{"compound": "trigonal Rb3Ag2MgF9", "space_group": "P-3m1", "method": "r2SCAN shifted to the HSE06 gap", "refractive index for 589 nm light polarised normal to the c axis": 0.15, "n_c(589 nm)": 0.28}
{"compound": "monoclinic MnSn5Se6", "space_group": "C2/m", "method": "r2SCAN+rVV10 shifted to the HSE06 gap", "n(589 nm) at 32° from c": 5.39, "real part of the refractive index at 589 nm with the electric field 13° off the a axis": 5.67, "refractive index n_b at 589 nm": 5.57}
{"compound": "triclinic C12H10Ho2O16", "space_group": "P-1", "method": "r2SCAN+rVV10 shifted to the HSE06 gap", "real part of the refractive index at 589 nm with the electric field 37° off the a axis": 1.64, "n(589 nm) at 20° from c": 1.79, "refractive index at 589 nm for light polarized at 43° to b": 1.85}
{"compound": "monoclinic Na3Pb2NpS6", "space_group": "C2/m", "method": "r2SCAN shifted to the HSE06 gap", "n(589 nm) at 43° from c": 2.60, "refractive index at 589 nm for light polarized at 40° to b": 2.92, "real part of the refractive index at 589 nm with the electric field 45° off the a axis": 2.99}
{"compound": "CaBi2Se4", "space_group": "Cmcm", "method": "r2SCAN+rVV10 shifted to the HSE06 gap", "index of refraction for a-polarized light (589 nm)": 5.61, "refractive index n_b at 589 nm": 4.83, "n_c(589 nm)": 4.50}
{"compound": "RbNaCeF6", "space_group": "P-31c", "method": "r2SCAN shifted to the HSE06 gap", "refractive index for 589 nm light polarised normal to the c axis": 1.44, "n_c(589 nm)": 1.42}
{"compound": "monoclinic C9H12N2O", "space_group": "P2_1", "method": "r2SCAN+rVV10 shifted to the HSE06 gap", "real part of the refractive index at 589 nm with the electric field 12° off the a axis": 1.75, "refractive index n_b at 589 nm": 1.82, "n(589 nm) at 17° from c": 1.94}
{"compound": "monoclinic RbUGeO5", "space_group": "C2/c", "method": "r2SCAN+U shifted to the HSE06 gap", "real part of the refractive index at 589 nm with the electric field 15° off the a axis": 1.84, "refractive index n_b at 589 nm": 1.87, "n(589 nm) at 11° from c": 1.91}
{"compound": "tetragonal CsRb(SeH)2", "space_group": "I4/m", "method": "r2SCAN+rVV10 shifted to the HSE06 gap", "refractive index for 589 nm light polarised normal to the c axis": 2.04, "n_c(589 nm)": 1.91}
{"compound": "tetragonal Sr2Mn2OSe2F2", "space_group": "I4/mmm", "method": "r2SCAN shifted to the HSE06 gap", "refractive index for 589 nm light polarised normal to the c axis": 2.25, "n_c(589 nm)": 2.13}
{"compound": "Sr2GeTe4", "space_group": "P21/m", "method": "r2SCAN+rVV10 shifted to the HSE06 gap", "refractive index n_b at 589 nm": 3.08, "n(589 nm) for E ⊥ bc": 3.13, "n_c(589 nm)": 3.37}
{"compound": "triclinic C10H10BiBr5N2", "space_group": "P-1", "method": "r2SCAN+rVV10 shifted to the HSE06 gap", "n(589 nm) at 34° from c": 1.91, "real part of the refractive index at 589 nm with the electric field 46° off the a axis": 2.14, "real part of the refractive index at 589 nm with the electric field 50° off the a axis": 2.20}
{"compound": "monoclinic Gd2ICl5", "space_group": "Pm", "method": "r2SCAN+rVV10 shifted to the HSE06 gap", "n(589 nm) nearly ⊥ bc": 1.97, "n(589 nm) at 7° from c": 2.03, "refractive index n_b at 589 nm": 2.06}
{"compound": "PbHg2UO6", "space_group": "R-3", "method": "r2SCAN shifted to the HSE06 gap", "refractive index for 589 nm light polarised normal to the c axis": 2.51, "n_c(589 nm)": 2.40}
{"compound": "triclinic RbAc(SO4)2", "space_group": "P-1", "method": "r2SCAN shifted to the HSE06 gap", "refractive index at 589 nm for light polarized at 18° to b": 1.65, "real part of the refractive index at 589 nm with the electric field 15° off the a axis": 1.67, "n(589 nm) at 28° from c": 1.67}
{"compound": "orthorhombic Cs5As2Cl2", "space_group": "Cmce", "method": "r2SCAN+rVV10 shifted to the HSE06 gap", "index of refraction for a-polarized light (589 nm)": 2.18, "refractive index n_b at 589 nm": 2.13, "n_c(589 nm)": 2.14}
{"compound": "Cs3Sr2PuO6", "space_group": "C2/m", "method": "r2SCAN shifted to the HSE06 gap", "n(589 nm) nearly ⊥ ab": 1.88, "real part of the refractive index at 589 nm with the electric field 3° off the a axis": 1.91, "refractive index n_b at 589 nm": 1.92}
{"compound": "CuSe4S2Br2", "space_group": "P-1", "method": "r2SCAN+rVV10 shifted to the HSE06 gap", "real part of the refractive index at 589 nm with the electric field 13° off the a axis": 2.35, "refractive index at 589 nm for light polarized at 15° to b": 2.81, "n(589 nm) at 29° from c": 3.40}
{"compound": "orthorhombic ScSbTe", "space_group": "Pnma", "method": "r2SCAN+rVV10 shifted to the HSE06 gap", "index of refraction for a-polarized light (589 nm)": 5.00, "refractive index n_b at 589 nm": 5.05, "n_c(589 nm)": 4.99}
{"compound": "Li3YAc2Se6", "space_group": "C2/m", "method": "r2SCAN+rVV10 shifted to the HSE06 gap", "real part of the refractive index at 589 nm with the electric field 9° off the a axis": 2.59, "refractive index n_b at 589 nm": 2.63, "n(589 nm) nearly ⊥ ab": 2.72}
{"compound": "monoclinic CsAlPo2", "space_group": "C2/c", "method": "r2SCAN+rVV10 shifted to the HSE06 gap", "real part of the refractive index at 589 nm with the electric field 37° off the a axis": 2.63, "refractive index n_b at 589 nm": 2.76, "n(589 nm) at 12° from c": 2.81}
{"compound": "triclinic C6H8Cl2CuN4", "space_group": "P-1", "method": "r2SCAN+rVV10 shifted to the HSE06 gap", "real part of the refractive index at 589 nm with the electric field 18° off the a axis": 1.66, "refractive index n_b at 589 nm": 1.82, "n(589 nm) at 17° from c": 1.85}
{"compound": "orthorhombic MnHfSb2O8", "space_group": "Cmmm", "method": "r2SCAN+U shifted to the HSE06 gap", "index of refraction for a-polarized light (589 nm)": 2.11, "refractive index n_b at 589 nm": 2.05, "n_c(589 nm)": 2.11}
{"compound": "orthorhombic SbOF3", "space_group": "Immm", "method": "r2SCAN+rVV10 shifted to the HSE06 gap", "index of refraction for a-polarized light (589 nm)": 1.71, "refractive index n_b at 589 nm": 1.60, "n_c(589 nm)": 1.65}
{"compound": "orthorhombic Li8Bi2Po", "space_group": "Immm", "method": "r2SCAN shifted to the HSE06 gap", "index of refraction for a-polarized light (589 nm)": 3.50, "refractive index n_b at 589 nm": 3.51, "n_c(589 nm)": 3.45}
{"compound": "triclinic NiMn2SnO6", "space_group": "P1", "method": "r2SCAN+U shifted to the HSE06 gap", "refractive index at 589 nm for light polarized at 35° to b": 2.36, "n(589 nm) at 45° from c": 2.57, "real part of the refractive index at 589 nm with the electric field 17° off the a axis": 2.97}
{"compound": "RbLiVCl6", "space_group": "P312", "method": "r2SCAN+U+rVV10 shifted to the HSE06 gap", "refractive index for 589 nm light polarised normal to the c axis": 1.94, "n_c(589 nm)": 1.90}
{"compound": "monoclinic TlAgMnCl4", "space_group": "P2_1/m", "method": "r2SCAN+U+rVV10 shifted to the HSE06 gap", "refractive index n_b at 589 nm": 1.93, "n(589 nm) nearly ⊥ bc": 1.95, "n(589 nm) at 9° from c": 2.02}
{"compound": "orthorhombic BaRuOF4", "space_group": "Pbcm", "method": "r2SCAN shifted to the HSE06 gap", "index of refraction for a-polarized light (589 nm)": 1.84, "refractive index n_b at 589 nm": 4.20, "n_c(589 nm)": 5.85}
{"compound": "monoclinic K2Li2PbO4", "space_group": "C2/m", "method": "r2SCAN shifted to the HSE06 gap", "n(589 nm) nearly ⊥ ab": 1.91, "refractive index n_b at 589 nm": 1.97, "real part of the refractive index at 589 nm with the electric field 8° off the a axis": 2.02}
{"compound": "triclinic SrZnCo(PO4)2", "space_group": "P-1", "method": "r2SCAN+U shifted to the HSE06 gap", "refractive index at 589 nm for light polarized at 21° to b": 1.70, "n(589 nm) at 18° from c": 1.72, "real part of the refractive index at 589 nm with the electric field 37° off the a axis": 1.74}
{"compound": "orthorhombic NaNi2CoF8", "space_group": "Cmmm", "method": "r2SCAN+U shifted to the HSE06 gap", "index of refraction for a-polarized light (589 nm)": 1.68, "refractive index n_b at 589 nm": 1.60, "n_c(589 nm)": 1.66}